Computed values

formula	symmetry	system	functional	remark	result
K2NiPd3F12	P1	-	r2SCAN+U shifted to the HSE06 gap	-	computed absorption threshold measured from the band-gap energy 0.15 eV; direct absorption onset at α = 10 μm⁻¹ 2.96 eV; linear absorption coefficient (direct transitions, 589 nm) 0.00 per μm; limiting efficiency of a 0.5-micrometre-thick solar cell based on the direct absorption spectrum 12.5 %
orthorhombic Cu₂O₃	Fdd2	hydrogen interstitial, in equilibrium with the competing phases the host would decompose into	r2SCAN with HSE06 band edges	further charges may be stable	charge-state +1 formation energy (EF at the VB maximum) -1.03 eV
cubic Cd₂₃Th₆	Fm-3m	-	r²SCAN	-	net magnetic moment μ 0.1 μB per atom
tetragonal RhNiFe₂	I4/mmm	-	r2SCAN+SOC	-	orbital moment of Ni for c-axis magnetisation 0.057 Bohr magnetons; local orbital moment on Ni for spin quantisation along the a axis 0.046 Bohr magnetons
Nb9PdAs7	P-6	-	r²SCAN	-	real part of the dielectric function at 633 nm 1.8; imaginary part of the dielectric function at 633 nm 21
cubic Co₁₆WTi₇Si₈	Fm-3m	-	r²SCAN	-	density ρ 7.45 g/cm³; signed distance to the hull of all other phases (positive above) 19 meV per atom; cohesive energy per atom 5.42 eV atom⁻¹; D(EF) 0.15 per eV per atom
trigonal SnBi₄Te₇	P-3m1	-	r2SCAN+rVV10	-	shear elastic modulus 20 GPa; Young's modulus 49 GPa
monoclinic C₇H₈BrNO₂S	P2₁/c	-	r2SCAN+rVV10	-	mean net atomic charge of C from Bader analysis 0.00 e; mean net atomic charge of H from Bader analysis 0.14 e; mean net atomic charge of O from Bader analysis -1.40 e; mean net atomic charge of N from Bader analysis -1.41 e; mean net atomic charge of S from Bader analysis 3.13 e; mean net atomic charge of Br from Bader analysis -0.09 e